Simulation summary

With r2SCAN, we obtain for rhombohedral YWN3 in #161 a non-polar reference's energy above the crystal of 57.8 meV/atom.